InGa2AlO6 (Cm) by GGA-PBEsol => conventional cell volume 221.4 Å³, number of formula units Z 2
trigonal silver fulminate (AgNCO) by r2SCAN+D3(BJ)-ATM => conventional cell volume (hexagonal axes, 72 atoms) 1166 Å³
orthorhombic Ti2CuSi4 (Cmcm, No. 63) by GGA-PBEsol => conventional cell volume 381.1 Å³, number of formula units Z 4
tetragonal SrCaAg2 (P4/mmm, No. 123) by PET-MAD-S 1.6 (machine-learned potential) => conventional cell volume (4 atoms) 108.4 Å³
orthorhombic Rb2GeClI3 (Immm, No. 71) by vdW-DF2 => conventional cell volume 616.3 Å³, number of atoms in the cell 14, volume per atom 44.02 Å³
NaSi2As3 (Cc) by r²SCAN => conventional cell volume (Z = 4) 557.0 Å³
ZrTiNbN3 (I4mm) by HSE12s => conventional cell volume (12 atoms) 127.3 Å³
InGaSb2 (P3m1) by PET-OMat-S (machine-learned potential) => conventional cell volume 133.5 Å³, number of atoms in the cell 4
monoclinic potassium nitrite (Cm, No. 8) by r²SCAN => conventional cell volume 146.5 Å³, number of formula units Z 2
RbGaO2 (Pbca) by r²SCAN => conventional cell volume 1037 Å³, number of atoms in the cell 64, volume per atom 16.20 Å³
monoclinic Ti3GeO8 (Pm, No. 6) by GGA-PBEsol => conventional cell volume (12 atoms) 191.6 Å³, volume per atom 15.97 Å³
LSO (lutetium oxyorthosilicate) by r2SCAN+rVV10 => conventional cell volume 807.7 Å³, number of atoms in the cell 64